Compound; Symmetry; Method; Result
MgZrPdAu; F-43m, cubic; r²SCAN; "energy above the hull (EAH) 8 meV atom⁻¹; atomisation energy per atom 4.39 eV/atom; density of states at the Fermi level 0.60 per eV per atom; γ_bare 5.64 mJ/(mol K²); crystal density 9.65 g/cm^3; formation enthalpy with spin-orbit coupling -0.680 eV/atom"
BaRuZn2Ge; P4/mmm, tetragonal; r²SCAN; "energy above the hull (EAH) 35 meV atom⁻¹; atomisation energy per atom 3.40 eV/atom; density of states at the Fermi level 0.28 per eV per atom; γ_bare 3.25 mJ/(mol K²); crystal density 6.46 g/cm^3"
Ni4IrCu4; I4/mmm, tetragonal; r²SCAN; "energy above the hull (EAH) 83 meV atom⁻¹; atomisation energy per atom 4.51 eV/atom; density of states at the Fermi level 1.06 per eV per atom; γ_bare 22.50 mJ/(mol K²); crystal density 11.04 g/cm^3; formation enthalpy with spin-orbit coupling 0.072 eV/atom"
Nb12WSn3; Pmmm, orthorhombic; r²SCAN; "energy above the hull (EAH) 0.0 meV atom⁻¹; atomisation energy per atom 6.13 eV/atom; density of states at the Fermi level 0.84 per eV per atom; γ_bare 31.5 mJ/(mol K²); crystal density 9.34 g/cm^3; formation enthalpy with spin-orbit coupling -0.193 eV/atom"